First-principles data

formula  symmetry  method  remark  result
Cs3La2CeSe6  C2/m  r2SCAN+rVV10  -  unit-cell volume 851.3 Å³; number of formula units Z 2
Ca3SSe2  Immm  PET-OMAD-S (machine-learned potential)  -  volume of the unit cell 291.0 Å³; number of formula units Z 2; volume per atom 24.25 Å³
HgCd4Te5  R3m  r2SCAN meta-GGA  -  cell volume (hexagonal axes) 1059 Å³; number of formula units Z 3; volume per atom 35.30 Å³
GaAl3  Cmmm  PET-OMat-S (machine-learned potential)  -  conventional cell volume 134.9 Å³; number of formula units Z 2; volume per atom 16.86 Å³
La3In  P63/mmc  r2SCAN meta-GGA  -  unit cell volume 263.7 Å³; number of formula units Z 2
MgTi2WN4  P63/mmc  r2SCAN meta-GGA  -  unit cell volume (16 atoms) 157.0 Å³
ZrCu  Pm-3m  DFT (PBEsol)  -  volume of the unit cell (2 atoms) 33.58 Å³
CsCr(SeO4)2  P-3  r2SCAN meta-GGA  -  cell volume 196.0 Å³; number of formula units Z 1
monoclinic CuO  C2/c  rVV10  -  cell volume V (Z = 4) 90.64 Å³
PtPd5As  P4/mmm  MACE-MPA-0 (machine-learned potential)  -  unit cell volume (7 atoms) 112.3 Å³
Cs2LiBiCl6  Fm-3m  PET-OMAD-S (machine-learned potential)  -  conventional cell volume 1153 Å³; number of atoms in the cell 40
Zr2TiNiSi4  Pm  r2SCAN meta-GGA  -  conventional cell volume (Z = 1) 123.6 Å³; volume per atom 15.44 Å³
LiAlO2  I41/amd  r2SCAN meta-GGA  -  unit-cell volume (16 atoms) 124.0 Å³
Zn8SnSiGe2  I4/mmm  r2SCAN meta-GGA  -  conventional cell volume 437.2 Å³; number of atoms in the cell 24
Ga4AlAs5  I-4m2  r2SCAN meta-GGA  -  unit cell volume 455.4 Å³; number of formula units Z 2
Au3CuSn4  C2/m  DFT (PBEsol)  -  cell volume V 343.2 Å³; number of atoms in the cell 16
jadarite (NaLiHSiB3O8)  -  DFT (PBE)  -  conventional cell volume (60 atoms) 616.8 Å³
MgHgSe10  C2/m  MACE-MPA-0 (machine-learned potential)  -  volume of the conventional unit cell 649.1 Å³; number of formula units Z 2; volume per atom 27.05 Å³
BaMn2PbGe  Cmcm  DFT (PBEsol)  not the ground state  cell volume V 470.5 Å³; number of formula units Z 4; volume per atom 23.53 Å³
KCeSeS  R3m  r2SCAN+rVV10  -  unit cell volume (hexagonal axes, Z = 3) 358.7 Å³; volume per atom 29.89 Å³
Sc2O3  R-3c  r2SCAN+U  -  volume of the conventional unit cell (hexagonal axes) 350.1 Å³; number of atoms in the cell 30; volume per atom 11.67 Å³
In3NSb2  P3m1  DFT (PBE)  -  volume of the unit cell 177.5 Å³; number of formula units Z 1
SrAu2GaGe  P4/nmm  r2SCAN meta-GGA  -  volume of the conventional unit cell (Z = 2) 213.0 Å³
Cu2Mo2S5  P2_1/c  r2SCAN+rVV10  -  volume of the conventional unit cell (Z = 8) 1238 Å³
PdSnSe  P2_13  r2SCAN meta-GGA  -  unit-cell volume (12 atoms) 254.2 Å³
CaTeF6  Fm-3m  WC  -  cell volume 655.8 Å³; number of atoms in the cell 32
Mg15HgZn8Se16S8  P1  r2SCANh  -  volume of the unit cell 1148 Å³; number of atoms in the cell 48
NbSn  I4/mmm  SevenNet-0 (machine-learned potential)  -  unit cell volume 188.0 Å³; number of atoms in the cell 8
Hf4C3  C2/m  r2SCAN+rVV10  -  cell volume (Z = 2) 198.1 Å³
AgSn2  Fm-3m  DFT (PBEsol)  -  unit-cell volume 297.9 Å³; number of atoms in the cell 12; volume per atom 24.83 Å³
CaCO3  P2_1/m  r2SCAN+rVV10  -  unit cell volume 113.9 Å³; number of atoms in the cell 10; volume per atom 11.39 Å³
Bi  Im-3m  MS2  -  volume of the conventional unit cell 59.34 Å³; number of atoms in the cell 2; volume per atom 29.67 Å³